First-principles data

cubic CoMn (Pm-3m, no. 221) by HSE06 (remark: doubtful) → volume of the unit cell (Z = 1) 28.07 Å³
trigonal Li2HfP2 (P-3m1, no. 164) by r2SCAN → volume of the unit cell 83.85 Å³, number of formula units Z 1, volume per atom 16.77 Å³
tetragonal Cs4RbCuO2Se (P4/mmm, no. 123) by r2SCAN → volume of the unit cell (9 atoms) 316.5 Å³, volume per atom 35.17 Å³
ZrN (P63/mmc) by PET-OMat-S (machine-learned potential) → volume of the unit cell 48.61 Å³, number of atoms in the cell 4, volume per atom 12.15 Å³
Ti2GeO6 (C2) by r2SCAN → volume of the unit cell (18 atoms) 295.9 Å³
orthorhombic SiGe3 (Imm2, no. 44) by GFN1-xTB (tight binding) → volume of the unit cell 379.8 Å³, number of formula units Z 4, volume per atom 23.74 Å³
trigonal PtHf5Zr6S24 (P-31m, no. 162) by HSE06+D3 → volume of the unit cell (36 atoms) 757.8 Å³, volume per atom 21.05 Å³
RbIn2TlSe4 (P-6m2) by r2SCAN → volume of the unit cell (Z = 1) 224.1 Å³, volume per atom 28.01 Å³
tetragonal Ta4WC4 (I4/m, no. 87) by PBE → volume of the unit cell (Z = 2) 215.5 Å³, volume per atom 11.97 Å³
hexagonal GaAs (P6222, no. 180) by r2SCAN+D4 → volume of the unit cell 122.5 Å³, number of formula units Z 3, volume per atom 20.42 Å³
cubic Ba2AuP (Fm-3m, no. 225) by PBEsol → volume of the unit cell (Z = 4) 465.8 Å³, volume per atom 29.11 Å³
trigonal NiAuAgSn2 (P3m1, no. 156) by r2SCAN → volume of the unit cell (5 atoms) 96.96 Å³